Simulation summary

SnCuHf [#186]
functional: r2SCAN meta-GGA
isochoric molar heat capacity at 50 K: 29.4 J/(mol K)
isochoric molar heat capacity at 100 K: 55.5 J/(mol K)
isochoric molar heat capacity at 200 K: 69.0 J/(mol K)
isochoric molar heat capacity at 298 K: 72.0 J/(mol K)
isochoric molar heat capacity at 600 K: 74.1 J/(mol K)
isochoric molar heat capacity at 1000 K: 74.7 J/(mol K)

C10H6Cl6CoN2 [P-4b2]
functional: r²SCAN+rVV10
isochoric molar heat capacity at 50 K: 80 J/(mol K)
isochoric molar heat capacity at 100 K: 160 J/(mol K)
isochoric molar heat capacity at 200 K: 250 J/(mol K)
isochoric molar heat capacity at 298 K: 315 J/(mol K)
isochoric molar heat capacity at 600 K: 447 J/(mol K)
isochoric molar heat capacity at 1000 K: 528 J/(mol K)

polar orthorhombic zirconium dioxide (ZrO2)
functional: r2SCAN meta-GGA
isochoric molar heat capacity at 50 K: 5.1 J/(mol K)
isochoric molar heat capacity at 100 K: 19.5 J/(mol K)
isochoric molar heat capacity at 200 K: 43.5 J/(mol K)
isochoric molar heat capacity at 298 K: 56.4 J/(mol K)
isochoric molar heat capacity at 600 K: 69.3 J/(mol K)
isochoric molar heat capacity at 1000 K: 72.6 J/(mol K)
expt.: ZrO2 (phase not stated): heat capacity 55.8 J/(mol K) (298 K)

Mo4La5O16 [#1]
functional: r²SCAN+U
isochoric molar heat capacity at 50 K: 92 J/(mol K)
isochoric molar heat capacity at 100 K: 222 J/(mol K)
isochoric molar heat capacity at 200 K: 405 J/(mol K)
isochoric molar heat capacity at 298 K: 495 J/(mol K)
isochoric molar heat capacity at 600 K: 585 J/(mol K)
isochoric molar heat capacity at 1000 K: 610 J/(mol K)

PdLa2CaO6 [#14]
functional: r2SCAN meta-GGA
isochoric molar heat capacity at 50 K: 36 J/(mol K)
isochoric molar heat capacity at 100 K: 91 J/(mol K)
isochoric molar heat capacity at 200 K: 166 J/(mol K)
isochoric molar heat capacity at 298 K: 202 J/(mol K)
isochoric molar heat capacity at 600 K: 235 J/(mol K)
isochoric molar heat capacity at 1000 K: 244 J/(mol K)

KFeH2P2O6 [#186]
functional: r²SCAN+U
isochoric molar heat capacity at 50 K: 38 J/(mol K)
isochoric molar heat capacity at 100 K: 89 J/(mol K)
isochoric molar heat capacity at 200 K: 148 J/(mol K)
isochoric molar heat capacity at 298 K: 182 J/(mol K)
isochoric molar heat capacity at 600 K: 242 J/(mol K)
isochoric molar heat capacity at 1000 K: 271 J/(mol K)

Ta2Zn4O9 [#165]
functional: r2SCAN meta-GGA
isochoric molar heat capacity at 50 K: 54 J/(mol K)
isochoric molar heat capacity at 100 K: 135 J/(mol K)
isochoric molar heat capacity at 200 K: 240 J/(mol K)
isochoric molar heat capacity at 298 K: 294 J/(mol K)
isochoric molar heat capacity at 600 K: 350 J/(mol K)
isochoric molar heat capacity at 1000 K: 364 J/(mol K)

GaTlI4 [#14]
functional: r²SCAN+rVV10
isochoric molar heat capacity at 50 K: 100.8 J/(mol K)
isochoric molar heat capacity at 100 K: 128.4 J/(mol K)
isochoric molar heat capacity at 200 K: 142.8 J/(mol K)
isochoric molar heat capacity at 298 K: 146.4 J/(mol K)
isochoric molar heat capacity at 600 K: 148.8 J/(mol K)
isochoric molar heat capacity at 1000 K: 149.4 J/(mol K)

Al5AgSe8 [#111]
functional: r²SCAN+rVV10
isochoric molar heat capacity at 50 K: 105 J/(mol K)
isochoric molar heat capacity at 100 K: 197 J/(mol K)
isochoric molar heat capacity at 200 K: 284 J/(mol K)
isochoric molar heat capacity at 298 K: 316 J/(mol K)
isochoric molar heat capacity at 600 K: 340 J/(mol K)
isochoric molar heat capacity at 1000 K: 346 J/(mol K)

Ba2IrTaO6 [Fm-3m]
functional: r2SCAN meta-GGA
isochoric molar heat capacity at 50 K: 39 J/(mol K)
isochoric molar heat capacity at 100 K: 98 J/(mol K)
isochoric molar heat capacity at 200 K: 167 J/(mol K)
isochoric molar heat capacity at 298 K: 200 J/(mol K)
isochoric molar heat capacity at 600 K: 234 J/(mol K)
isochoric molar heat capacity at 1000 K: 243 J/(mol K)

CoHoGe [#62]
functional: r2SCAN meta-GGA
isochoric molar heat capacity at 50 K: 23.7 J/(mol K)
isochoric molar heat capacity at 100 K: 51.3 J/(mol K)
isochoric molar heat capacity at 200 K: 67.5 J/(mol K)
isochoric molar heat capacity at 298 K: 71.4 J/(mol K)
isochoric molar heat capacity at 600 K: 74.1 J/(mol K)
isochoric molar heat capacity at 1000 K: 74.4 J/(mol K)

CaB2C2 [#140]
functional: r2SCAN meta-GGA
isochoric molar heat capacity at 50 K: 4.5 J/(mol K)
isochoric molar heat capacity at 100 K: 21.0 J/(mol K)
isochoric molar heat capacity at 200 K: 47.5 J/(mol K)
isochoric molar heat capacity at 298 K: 67.5 J/(mol K)
isochoric molar heat capacity at 600 K: 101.0 J/(mol K)
isochoric molar heat capacity at 1000 K: 115.0 J/(mol K)

Cu2MnSnTe4 [I-42m]
functional: r²SCAN+rVV10
isochoric molar heat capacity at 50 K: 88.8 J/(mol K)
isochoric molar heat capacity at 100 K: 151.2 J/(mol K)
isochoric molar heat capacity at 200 K: 184.8 J/(mol K)
isochoric molar heat capacity at 298 K: 192.8 J/(mol K)
isochoric molar heat capacity at 600 K: 197.6 J/(mol K)
isochoric molar heat capacity at 1000 K: 199.2 J/(mol K)

SrCaMo2O8 [I-4m2]
functional: r2SCAN meta-GGA
isochoric molar heat capacity at 50 K: 55 J/(mol K)
isochoric molar heat capacity at 100 K: 125 J/(mol K)
isochoric molar heat capacity at 200 K: 194 J/(mol K)
isochoric molar heat capacity at 298 K: 229 J/(mol K)
isochoric molar heat capacity at 600 K: 274 J/(mol K)
isochoric molar heat capacity at 1000 K: 289 J/(mol K)

Co3NiMgO8 [#166]
functional: r²SCAN+U
isochoric molar heat capacity at 50 K: 18 J/(mol K)
isochoric molar heat capacity at 100 K: 66 J/(mol K)
isochoric molar heat capacity at 200 K: 168 J/(mol K)
isochoric molar heat capacity at 298 K: 231 J/(mol K)
isochoric molar heat capacity at 600 K: 295 J/(mol K)
isochoric molar heat capacity at 1000 K: 313 J/(mol K)

WRu3 [Pmmn]
functional: r2SCAN meta-GGA
isochoric molar heat capacity at 50 K: 22.4 J/(mol K)
isochoric molar heat capacity at 100 K: 61.6 J/(mol K)
isochoric molar heat capacity at 200 K: 87.6 J/(mol K)
isochoric molar heat capacity at 298 K: 94.0 J/(mol K)
isochoric molar heat capacity at 600 K: 98.4 J/(mol K)
isochoric molar heat capacity at 1000 K: 99.2 J/(mol K)

Rb2SiS3 [#12]
functional: r²SCAN+rVV10
isochoric molar heat capacity at 50 K: 57.0 J/(mol K)
isochoric molar heat capacity at 100 K: 91.8 J/(mol K)
isochoric molar heat capacity at 200 K: 121.2 J/(mol K)
isochoric molar heat capacity at 298 K: 133.8 J/(mol K)
isochoric molar heat capacity at 600 K: 145.2 J/(mol K)
isochoric molar heat capacity at 1000 K: 148.2 J/(mol K)

barium pentafluoroaluminate (BaAlF5) [#19]
functional: r2SCAN meta-GGA
isochoric molar heat capacity at 50 K: 29.4 J/(mol K)
isochoric molar heat capacity at 100 K: 67.9 J/(mol K)
isochoric molar heat capacity at 200 K: 117.6 J/(mol K)
isochoric molar heat capacity at 298 K: 142.1 J/(mol K)
isochoric molar heat capacity at 600 K: 165.2 J/(mol K)
isochoric molar heat capacity at 1000 K: 170.8 J/(mol K)

C15 Co2Nb [#227]
functional: r2SCAN meta-GGA
isochoric molar heat capacity at 50 K: 14.1 J/(mol K)
isochoric molar heat capacity at 100 K: 41.1 J/(mol K)
isochoric molar heat capacity at 200 K: 63.0 J/(mol K)
isochoric molar heat capacity at 298 K: 69.0 J/(mol K)
isochoric molar heat capacity at 600 K: 73.2 J/(mol K)
isochoric molar heat capacity at 1000 K: 74.4 J/(mol K)

HgCs2F4 [#139]
functional: r2SCAN meta-GGA
isochoric molar heat capacity at 50 K: 87.5 J/(mol K)
isochoric molar heat capacity at 100 K: 130.2 J/(mol K)
isochoric molar heat capacity at 200 K: 157.5 J/(mol K)
isochoric molar heat capacity at 298 K: 165.9 J/(mol K)
isochoric molar heat capacity at 600 K: 172.2 J/(mol K)
isochoric molar heat capacity at 1000 K: 173.6 J/(mol K)

V3Sb2 [#12]
functional: r2SCAN meta-GGA
isochoric molar heat capacity at 50 K: 30.0 J/(mol K)
isochoric molar heat capacity at 100 K: 74.5 J/(mol K)
isochoric molar heat capacity at 200 K: 108.0 J/(mol K)
isochoric molar heat capacity at 298 K: 116.5 J/(mol K)
isochoric molar heat capacity at 600 K: 122.5 J/(mol K)
isochoric molar heat capacity at 1000 K: 124.0 J/(mol K)

ZrNH3F4 [#2]
functional: r²SCAN+rVV10
isochoric molar heat capacity at 50 K: 19.8 J/(mol K)
isochoric molar heat capacity at 100 K: 58.5 J/(mol K)
isochoric molar heat capacity at 200 K: 113.4 J/(mol K)
isochoric molar heat capacity at 298 K: 140.4 J/(mol K)
isochoric molar heat capacity at 600 K: 173.7 J/(mol K)
isochoric molar heat capacity at 1000 K: 191.7 J/(mol K)

beryllium selenide (BeSe) [#136]
functional: r2SCAN meta-GGA
isochoric molar heat capacity at 50 K: 8.0 J/(mol K)
isochoric molar heat capacity at 100 K: 18.8 J/(mol K)
isochoric molar heat capacity at 200 K: 32.6 J/(mol K)
isochoric molar heat capacity at 298 K: 40.0 J/(mol K)
isochoric molar heat capacity at 600 K: 47.0 J/(mol K)
isochoric molar heat capacity at 1000 K: 48.8 J/(mol K)

WSn2O5 [#14]
functional: r²SCAN+rVV10
isochoric molar heat capacity at 50 K: 40.8 J/(mol K)
isochoric molar heat capacity at 100 K: 80.8 J/(mol K)
isochoric molar heat capacity at 200 K: 131.2 J/(mol K)
isochoric molar heat capacity at 298 K: 156.8 J/(mol K)
isochoric molar heat capacity at 600 K: 185.6 J/(mol K)
isochoric molar heat capacity at 1000 K: 194.4 J/(mol K)